According to r²SCAN+rVV10, Cl5Cs2HgK in Cmc2_1 has a volume of the unit cell (Z = 4) of 1184 Å³ and a volume per atom of 32.89 Å³.
At the DFT (PBE) level, wurtzite copper(I) iodide shows a unit cell volume of 112.1 Å³, a number of atoms in the cell of 4 and a volume per atom of 28.02 Å³.
According to r2SCAN meta-GGA, Co3ScTi2 in P4/mmm has a conventional cell volume (Z = 1) of 81.69 Å³.
At the r2SCAN meta-GGA level, brownmillerite Sr2In2O5 in Ima2 shows a unit cell volume (Z = 4) of 564.8 Å³.
According to GFN1-xTB (tight binding), Si2Sn in C2/m has a unit cell volume of 567.8 Å³ and a number of atoms in the cell of 24.
According to r2SCAN meta-GGA, Os3Ti in R-3m has a conventional cell volume (hexagonal axes, 12 atoms) of 174.2 Å³.
At the r²SCAN+rVV10 level, Hf3O8Ti in I-42m shows a cell volume of 259.2 Å³, a number of formula units Z of 2 and a volume per atom of 10.80 Å³.
According to DFT (PBE), ordered Hf0.5Zr0.5WP2 in Pmm2 has a unit cell volume of 130.4 Å³, a number of atoms in the cell of 8 and a volume per atom of 16.30 Å³.
At the revPBE level, AgNa2O4Sb in P-6m2 shows a conventional cell volume (Z = 1) of 130.8 Å³.
According to r2SCAN meta-GGA, MoO12Ta4W in C2/m has a conventional cell volume of 418.0 Å³, a number of formula units Z of 2 and a volume per atom of 11.61 Å³.
According to HISS, Cd9Li in Pmmm has a conventional cell volume of 212.9 Å³, a number of formula units Z of 1 and a volume per atom of 21.29 Å³.
At the PET-OMAD-S (machine-learned potential) level, GaGeSb in R-3m shows a unit-cell volume (hexagonal axes) of 482.5 Å³ and a number of atoms in the cell of 18.
At the PBE+D3 level, CaF6Sr2 in P-3m1 shows a unit cell volume of 140.7 Å³ and a number of atoms in the cell of 9.
At the PW91 level, Cd3ZnSe4 in P3m1 shows a conventional cell volume of 223.7 Å³ and a number of formula units Z of 1.
According to DFT (PBEsol), FeSn3Sr in Fmm2 has a cell volume of 485.4 Å³, a number of formula units Z of 4 and a volume per atom of 24.27 Å³.
According to r²SCAN+rVV10, I2OV2 in I4/mmm has a volume of the unit cell of 233.3 Å³ and a number of atoms in the cell of 10.